First-principles data

HoTaO4 in C2/c, Ho interstitial (Ho_i); r2SCAN with HSE06 band edges; number of unpaired non-4f electrons (q = +3) 0.00; number of unpaired non-4f electrons (q = +2) 1; number of unpaired non-4f electrons (q = +1) 0.00; number of unpaired non-4f electrons (q = 0) 1; number of unpaired non-4f electrons (q = -2) 1